Calculated properties

crystal; space group; functional; remark; result
BiInO4; P2/c, No. 13; r2SCAN; -; "volume of the unit cell 156.7 Å³; number of formula units Z 2; volume per atom 13.06 Å³"
salt of tartar; C2/c, No. 15; r2SCAN; -; volume of the unit cell (24 atoms) 483.4 Å³
Lu2TiO5; C2/c, No. 15; HSE06; -; "volume of the unit cell (32 atoms) 402.6 Å³; volume per atom 12.58 Å³"
AuFeC2O6; R-3; MACE-MPA-0 (machine-learned potential); "not the ground state; doubtful: it relaxed to a cell whose proportions differ from the given one's by over 8%"; volume of the unit cell (hexagonal axes, Z = 3) 353.6 Å³
SrHgSnS4; I-4; r2SCAN; -; volume of the unit cell (14 atoms) 370.7 Å³
Ga2AsSb; P3m1, No. 156; WC; -; "volume of the unit cell 206.3 Å³; number of formula units Z 2"
VSeTe; P3m1, No. 156; r2SCAN+rVV10; doubtful; volume of the unit cell (Z = 3) 209.2 Å³
In2Ga2PSb3; Cm; PBEsol; -; "volume of the unit cell 465.5 Å³; number of formula units Z 2; volume per atom 29.09 Å³"